Computed values

Within PET-OMAD-S (machine-learned potential), Na5AgAs2S8 (space group Pm) is found to have a cell volume (16 atoms) of 407.0 Å³.

Hf3GeO8 (space group I-42m) was studied in r²SCAN, where its cell volume equals 259.4 Å³ and its number of atoms in the cell equals 24.

Within r²SCAN, Na3Li2IO6 (space group C2/m) is found to have a cell volume (Z = 2) of 279.1 Å³ and a volume per atom of 11.63 Å³.

Within MS2, zinc-blende InSb (space group F-43m) is found to have a cell volume of 276.9 Å³ and a number of formula units Z of 4.

ScAlO3 perovskite (space group Pnma) was studied in HSE06, where its cell volume (Z = 4) equals 185.0 Å³.

Within r²SCAN, K2SrBe2F8 (space group R-3m) is found to have a cell volume (hexagonal axes) of 509.7 Å³ and a number of formula units Z of 3.

Within r²SCAN, Zn2In2O5 (space group R3m) is found to have a cell volume (hexagonal axes, Z = 3) of 348.0 Å³.

Zn3CdO2S2 (space group C2) was studied in PET-OMAD-S+D3(BJ) (machine-learned potential), where its cell volume equals 252.5 Å³ and its number of formula units Z equals 2.

Within r2SCAN+rVV10, Ra2Sb (space group I4/mmm) is found to have a cell volume (Z = 4) of 564.2 Å³.

CaY2CF4 (space group P-3m1) was studied in r²SCAN, where its cell volume (8 atoms) equals 114.6 Å³.

ThZr2O6 (space group C2/m) was studied in SG4, where its cell volume (Z = 2) equals 260.2 Å³ and its volume per atom equals 14.45 Å³.

Ni3RhTe2 (space group P4mm) was studied in r²SCAN, where its cell volume (6 atoms) equals 92.28 Å³.

Rh6MnCuGa8 (space group I4/mmm) was studied in PBEsol, where its cell volume equals 427.5 Å³, its number of atoms in the cell equals 32 and its volume per atom equals 13.36 Å³.

Within r2SCAN+rVV10, alpha-PtO2 (space group P-3m1) is found to have a cell volume of 33.96 Å³, a number of formula units Z of 1 and a volume per atom of 11.32 Å³.

Hg4SSe3 (space group Pm) was studied in PBEsol, where its cell volume (8 atoms) equals 225.0 Å³.

rhombohedral BiAlO3 (space group R3c) was studied in r²SCAN, where its cell volume (hexagonal axes) equals 333.3 Å³ and its number of atoms in the cell equals 30.

CaMg2Te3 (space group C2/m) was studied in LDA, where its cell volume (Z = 2) equals 320.8 Å³.

Within r²SCAN, La2Ni2In (space group P4/mbm) is found to have a cell volume of 225.0 Å³, a number of formula units Z of 2 and a volume per atom of 22.50 Å³.

ZrMoCo6 (space group Pmm2) was studied in EAM (force field), where its cell volume equals 100.5 Å³, its number of formula units Z equals 1 and its volume per atom equals 12.56 Å³.

Tl2Cu2Hf3Se8 (space group C2/m) was studied in r2SCAN+rVV10, where its cell volume (30 atoms) equals 720.0 Å³.

Within PET-MAD-S 1.6+D3(BJ) (machine-learned potential), Tl3Ga3Se4Te2 (space group Cm) is found to have a cell volume (24 atoms) of 711.4 Å³.

BaZn2O3 (space group Cmc2_1) was studied in vdW-DF3-opt2, where its cell volume equals 360.0 Å³ and its number of formula units Z equals 4.

infinite-layer LaNiO2 was studied in r²SCAN, where its cell volume (Z = 1) equals 52.56 Å³.

HfNb3Si2Ge2 (space group Pm) was studied in MACE-MPA-0 (machine-learned potential), where its cell volume (8 atoms) equals 131.9 Å³.

Mo3Al3Co2 (space group Pmm2) was studied in MACE-MPA-0 (machine-learned potential), where its cell volume equals 111.5 Å³ and its number of atoms in the cell equals 8.

Hf2IrAl3 (space group R-3m) was studied in OFR2, where its cell volume (hexagonal axes, Z = 3) equals 294.6 Å³ and its volume per atom equals 16.37 Å³.

VO(PO4) (space group Cmcm) was studied in r²SCAN, where its cell volume equals 360.6 Å³, its number of atoms in the cell equals 28 and its volume per atom equals 12.88 Å³.

Na5VO4(SO4) (space group P2_1) was studied in r²SCAN, where its cell volume equals 443.4 Å³ and its number of formula units Z equals 2.

Within PBEsol, westerveldite (FeAs) is found to have a cell volume of 105.6 Å³ and a number of formula units Z of 4.

Ba2Ti2Se3Te3 (space group P-6m2) was studied in PBE, where its cell volume equals 296.8 Å³ and its number of atoms in the cell equals 10.

Within r²SCAN, HfTiMoAu (space group P4mm) is found to have a cell volume (4 atoms) of 70.00 Å³ and a volume per atom of 17.50 Å³.

Within r²SCAN, Sr2Ge2Si (space group Immm) is found to have a cell volume (Z = 2) of 283.7 Å³ and a volume per atom of 28.37 Å³.